Within r2SCAN, Y2AlSi (Amm2) is found to have an intraband plasma frequency of 2.39 eV, an rms electron group velocity at E_F of 3.97 ×10⁵ m/s, a resistivity–mean free path product (ρλ) of 36.4 ×10⁻¹⁶ Ω m², a ħω_p,min of 0.98 eV, a maximum plasma frequency of 3.84 eV and a product of bulk resistivity and mean free path (ρ_0λ) along the optimal axis of 14.6 ×10⁻¹⁶ Ω m².

Within r2SCAN+rVV10, matlockite-type barium hydride bromide is found to have a maximum M_2 (longitudinal acoustic mode) of 13.39 10⁻¹⁵ s³/kg, a max. Brillouin FOM (n⁷p²/ρv) of 210 10⁻⁹ m² s/kg, a pressure coefficient of the mean refractive index of 17.08 10⁻³ per GPa and a largest stress-optical coefficient of 6.89 per TPa.

SrTb2S4 (Pnma) (at 300 K) was studied in r2SCAN, where its κ_ph ∥ a equals 1.2 W/mK, its LTC along the b-axis equals 3.4 W/mK and its c-axis lattice thermal conductivity equals 1.7 W/mK.

Mn5SnO12 (C2/m, #12) (at 600 K) was studied in r2SCAN+U+rVV10, where its frequency ω at which the normalized cumulative κ_L reaches 50% equals 154 1/cm and its frequency ω at which the normalized cumulative κ_L reaches 90% equals 319 1/cm.

tristrontium tungstate (C2/m, #12) (+2% biaxial strain in the (010) plane) was studied in MVS, where its direction-averaged hole mass m_h (harmonic mean) equals 2.400 m_0.

ordered Cd0.4Zn0.6Se (R3m, #160) was studied in PBEsol, where its lowest zone-centre optic mode frequency (negative when imaginary) equals 26.52 1/cm, its directionally averaged lattice thermal conductivity κ_L at 300 K equals 4.629 W/mK, its lattice thermal conductivity perpendicular to the c axis at 300 K equals 5.254 W/mK and its mean κ_lat of the monoisotopic crystal at T = 300 K equals 4.747 W/mK.

Within r2SCAN, the (011) surface of rubidium arsenate (Pnma, #62) (Rb termination above RbO, from the bulk band edges) is found to have a VBM depth below vacuum of 4.51 eV.

TbRhZn (Pnma, #62) was studied in r2SCAN, where its intraband plasma frequency equals 3.94 eV, its rms electron group velocity at E_F equals 4.96 ×10⁵ m/s, its resistivity–mean free path product (ρλ) equals 16.9 ×10⁻¹⁶ Ω m², its ħω_p,min equals 2.98 eV, its maximum plasma frequency equals 4.57 eV and its product of bulk resistivity and mean free path (ρ_0λ) along the optimal axis equals 12.1 ×10⁻¹⁶ Ω m².

Within r2SCAN, Zr substituting for Zn in Cu2ZnSnS4 (I-42m) (1 in 4) is found to have a substitution energy of -0.48 eV.

BaTiNb2O8 (C2/m, #12) was studied in HSE06, where its V/N equals 16.9 Å^3/atom.

Within r2SCAN, NiGaCr4Se8 (F-43m, #216) (at 300 K) is found to have a median mean free path (MFP) of heat-conducting phonons of 91 nm, a median heat-carrier speed of 2.4 km/s and a median lifetime of the phonons responsible for heat conduction of 33 ps.

Within r2SCAN, Hf4GaPN2 (P-6m2, #187) is found to have an absorption cross section per unit volume of a small sphere in water from 400 to 700 nm of 13 μm²/μm³ and an absorption cross section per unit volume of a small sphere in water from 700 to 1350 nm of 4.8 μm²/μm³.

Ag5F (Cm, #8) was studied in r2SCAN, where its electric field gradient V_zz at F equals 3.46 ×10²¹ V/m² and its EFG asymmetry (F) equals 0.72.

a P2/c indium niobate (010)/I4_1/a barium tungstate (101) junction was studied in r2SCAN+rVV10 with HSE06 band edges, where its valence band step from the substrate to the film equals 0.147 eV and its conduction band step from the substrate to the film equals -1.20 eV.

Within r2SCAN, Sn2Sb2Te3S2 (Cm) is found to have a V/N of 31.8 Å^3/atom.

Within r2SCAN+rVV10, Hf2SnSb3 (P-4m2) is found to have a net magnetic moment μ of 0.00 Bohr magnetons per atom.

Pb3Te2Cl2 (C2/m, #12) was studied in r2SCAN+rVV10, where its ΔE_hull equals 78 meV per atom, its cohesive energy (E_coh) equals 3.25 eV atom⁻¹, its density ρ equals 6.42 g/cm³ and its SOC-corrected formation energy equals -0.738 eV atom⁻¹.

Sc6Rh2In (Immm, #71) was studied in r2SCAN, where its density ρ equals 5.11 g/cm³.

Within evGW0@r2SCAN, InGa6As7 (R3m) (-2.4% biaxial strain in the (0001) plane) is found to have a calculated electronic band gap of 1.20 eV.

Within PBEsol, AgYPo2 (Imma) is found to have a V/N of 29.7 Å^3/atom.

Ga5AlB2N8 (P3m1) (at 6 GPa) was studied in CAM-B3LYP, where its calculated electronic band gap equals 7.39 eV.

A La–Y defect pair (La(Hf)–Y(Zr)) in ordered Hf0.5Zr0.5O2 (Pc, #7) (an ordered alloy) was studied in HSE06 (remark: the host may rearrange around La_Hf–Y_Zr(+2); the host may rearrange around La_Hf(+1); the host may rearrange around Y_Zr(+1)), where its pair binding energy (> 0 is attractive) for (La(Hf)–Y(Zr)) (q = +2) from La(Hf) (q = +1) + Y(Zr) (q = +1) equals 0.70 eV.

Y3Ni2Si4 (C2/m, #12) was studied in r2SCAN, where its absorption cross section per unit volume of a small sphere in water from 400 to 700 nm equals 15 μm²/μm³ and its absorption cross section per unit volume of a small sphere in water from 700 to 1350 nm equals 6.2 μm²/μm³.

Within r2SCAN, Ca3CoC4 (C2/m) (+0.5% biaxial strain in the (100) plane) is found to have a lowest zone-centre optic mode frequency (negative when imaginary) of 79.13 1/cm.

In experiments on CoF2 (rutile, P42/mnm), the longitudinal speed of sound is 5.44 km/s (polycrystal), the transverse speed of sound is 2.92 km/s (polycrystal) and the Debye temperature is 422.5 K (298 K, from elastic constants, from Hill average sound velocities at room temperature, ultrasonic pulse). cobalt(II) fluoride (Pbcn, #60) was studied in r2SCAN+U, where its Pugh's ratio B/G equals 2.95, its speed of longitudinal sound waves equals 5.78 km/s, its transverse wave speed c_T equals 2.79 km/s, its average speed of sound equals 3.14 km/s, its θ_Debye equals 413 K and its κ_min equals 1.2 W/mK.

YAgSn (P63mc) was studied in PBEsol, where its V/N equals 22.9 Å^3/atom.

Within r2SCAN+rVV10, Rb4Ca3Br10 (I4/mmm) is found to have a shear modulus G of 9.6 GPa, an E-modulus of 25.0 GPa, a Poisson coefficient of 0.30, a density ρ of 3.38 g/cm³, a bulk modulus of 20.7 GPa and a Ranganathan–Ostoja-Starzewski anisotropy index of 2.1.

TaVW2S8 (Pmm2, #25) was studied in r2SCAN+rVV10, where its elastic stiffness constant C44 equals 11.4 GPa, its elastic stiffness constant C55 equals 82.6 GPa and its elastic stiffness constant C66 equals 11.7 GPa.

Within r2SCAN+rVV10, AsTeCl (P3m1, #156) is found to have a ΔE_hull of 0.0 meV per atom, a cohesive energy (E_coh) of 2.70 eV atom⁻¹, a density ρ of 4.93 g/cm³ and a SOC-corrected formation energy of -0.405 eV atom⁻¹.

Zn3SnSb4 (I-42m, #121) was studied in r2SCAN, where its net magnetic moment μ equals 0.00 Bohr magnetons per atom.

Within r2SCAN, Zr2Cu4As5 (I4/mmm, #139) is found to have a magnitude of e²qQ/h at the Cu site of 5.84 MHz and a highest pure quadrupole resonance frequency of copper of 2.95 MHz.

Zr2Ag2Zn15 (R-3m) was studied in r2SCAN, where its ε_2 at 3 eV excluding the intraband (Drude) term equals 24 and its ε_2 at 5 eV excluding the intraband (Drude) term equals 7.0.